At the r²SCAN+rVV10 with dielectric-dependent hybrid r²SCAN band edges level, I-42d CuAlSe2(110) on I-42d MgSiAs2(110) (remark: this method missed its lab check) shows a valence band offset (CuAlSe2 relative to MgSiAs2) of -0.13 eV and a conduction band offset (CuAlSe2 relative to MgSiAs2) of 0.45 eV.

According to r2SCAN, Ni2Pt (Fmm2) has an abs(m_spin) on Pt (SOC) of 0.36 μ_B and a total spin mag. moment incl. SO coupling of 1.98 μB per formula unit.

At the r²SCAN+U level, Na2NiV2O4F6·2H2O (P21/c) shows an E_hull of 0.0 meV per atom and a crystallographic density D_x of 3.20 g/cm3.

According to r2SCAN, Hf2W3Si4 (P21/c) has an atomic volume of 15.4 Å^3/atom.

At the r2SCAN level, Ba2CuO2Se (P4/mmm) shows a F_vib including zero-point energy at 50 K of 34 meV per atom, a F_vib including zero-point energy at 100 K of 31 meV per atom, a F_vib including zero-point energy at 200 K of 12 meV per atom, a F_vib including zero-point energy at 298 K of -17 meV per atom, a F_vib including zero-point energy at 600 K of -148 meV per atom and a F_vib including zero-point energy at 1000 K of -381 meV per atom.

According to r2SCAN, Y3Cu9Zn2 (Immm) has a plasma energy ħω_p of 4.35 eV, a v_F,rms of 4.70 ×10⁵ m/s, a ρλ of 13.2 ×10⁻¹⁶ Ω m², a minimum plasma frequency of 3.79 eV, a maximum Drude plasma frequency of 5.25 eV and a ρλ along the most favorable axis of 9.24 ×10⁻¹⁶ Ω m².

At the r2SCAN level, Pt9In2Ga (P4/mmm) shows a NN Pt–Ga separation of 2.74 angstrom, a nearest-neighbour spacing d(Pt–Pt) of 2.74 angstrom and a NN Pt–In separation of 2.82 angstrom.

According to r2SCAN, Cs6NpO6 (R-3) has a μ_0M of 0.036 T.

According to PBEsol, LaSc2Ga3 (P4/mmm) (+0.8% biaxial strain in the (001) plane) has a calculated energy gap of 0.00 eV.

According to r2SCAN, the Rh5Ga2As (100) surface (Pbam) (Rh-terminated, with Rh and Ga beneath) has a vacuum work function of 4.56 eV.

At the r²SCAN shifted to the HSE06 gap level, CsPuF3 (C2/m) shows a calculated offset of the absorption onset above the band gap of 0.02 eV, a direct absorption coefficient at 589 nm of 21 per μm and an ideal solar cell efficiency η (thickness L = 0.5 μm, direct absorption) of 27.0 %.

At the PBEsol level, Mg2ZrPt3 (P4/mmm) shows a lowest zone-center optical phonon frequency (negative if imaginary) of 73.01 cm-1, a ρ_ph(300 K) in the ab plane of 15.89 μΩ cm, a phonon-limited electrical resistivity ρ_c at room temperature of 13.88 μΩ cm, a total EPC strength λ of 0.468 and a conduction-electron mean free path at room temperature of 12.04 nm.

At the r2SCAN level, the wurtzite-derived Zn3MoN4 (120) surface shows an E_surf of 1.06 J/m2.

At the r2SCAN level, Ba2Mg2Ag (C2/c) shows a log-log slope of magnetic moment versus volume of 1.12.

At the r²SCAN+rVV10 level, fluorite CaF2(110) grown on rhombohedral CuRhO2(10-14) shows a work of separation of 0.468 J/m2, a shortest nearest-neighbour distance across the interface of 1.96 angstrom and an interfacial dipole energy of -1.13 eV.

According to GFN1-xTB (tight binding), TiS3 (Cmcm) (+0.75% biaxial strain in the (010) plane) (remark: doubtful: it relaxed to a cell whose proportions differ from the given one's by over 8%) has a lowest zone-center optical phonon frequency (negative if imaginary) of 99.55 cm-1.

At the r²SCAN+rVV10 with HSE06 band edges level, an iodine self-interstitial in Na2PbI4 (Cmmm) (under the most favorable growth conditions for the defect) shows a defect formation energy with E_F halfway between the VBM and CBM of 2.71 eV.

According to r2SCAN, Mn2FeIr9 (P4/mmm) has an average Bader volume of Mn of 8.9 Å^3, an average Bader volume of Fe of 9.0 Å^3 and an average Bader volume of Ir of 15.5 Å^3.

According to LDA, InPbTe2 (P4/mmm) has an average DOS within approximately ±0.2 eV of the Fermi level of 0.428 states/eV per atom.

At the the study of a defect (r²SCAN, along one configuration coordinate) level, P on S's site in zinc-blende ZnS (F-43m) shows an acceptor emission bandwidth at RT of 0.34 eV and a total Huang-Rhys (HR) factor of the defect centre of 11.2.

At the r2SCAN level, InCu3S2 (C2/m) (remark: without LO-TO splitting) shows a maximum zone-center phonon frequency (no LO-TO splitting) of 324 cm-1.

At the r2SCAN level, Pd8Zn2S (Immm) shows an electric field gradient V_zz at Zn of -0.82 ×10²¹ V/m², an asymmetry parameter of the electric field gradient at Zn of 0.27, an absolute value of the nuclear quadrupole coupling constant of zinc of 2.41 MHz, a highest NQR transition frequency for Zn of 0.714 MHz, an electric field gradient V_zz at S of -1.98 ×10²¹ V/m² and an asymmetry parameter of the electric field gradient at S of 0.40.

At the r²SCAN+rVV10 level, La5Ni2PtGa2Si3BrF (P3m1) shows a bulk modulus of 74 GPa.

At the r2SCAN level, Pt4Cu3 (R3) shows a mean interband ε″ (800–2500 nm) of 78.

At the r2SCAN level, Mg2AgAu4Zn (P4/mmm) shows an energy below which phonons contribute half of the electrical resistivity at 77 K of 6.6 meV.

At the r²SCAN+rVV10 level, hexagonal AuSn(0001) grown on orthorhombic NiSi(111) shows a work of separation of 2.14 J/m2, a shortest nearest-neighbour distance across the interface of 2.42 angstrom and a Φ(AuSn) − Φ(NiSi) of -0.21 eV.

According to r²SCAN+rVV10, Rb2HgTe2 (Ibam) has a mean Bader charge on rubidium atoms of 0.79 e, a mean Bader charge on mercury atoms of 0.09 e and a mean Bader charge on tellurium atoms of -0.84 e.

According to r2SCAN, the TmCoSn (101) surface (Pnma) (TmSn-terminated, with Tm beneath) (remark: 4f moments left out) has an on-site magnetic moment μ of the outermost Co atoms of 1.61 μ_B.

At the r²SCAN+rVV10 level, cubic Ca(110) grown on monoclinic Cu2SiSe3(010) shows a shortest nearest-neighbour distance across the interface of 2.82 angstrom and an interfacial dipole energy of -1.29 eV.

According to r²SCAN+rVV10, LiTlCd2Br6 (C2/c) has a centroid of the occupied Br 4p PDOS (E_VBM = 0) of -1.92 eV.

According to PBEsol, SrSbAsO6 (P312) ([1-100]–[0001] shear strain: +4.5%) has a median optical excitation energy of 9.429 eV, an elastic strain energy of 3.751 meV per atom and a stress in shear of 1.964 GPa.

According to r²SCAN+rVV10, cubic InP(110) grown on β-TeO3(11-20) has a work of separation of 2.82 J/m2, a shortest nearest-neighbour distance across the interface of 1.56 angstrom and an interfacial dipole energy of -1.98 eV.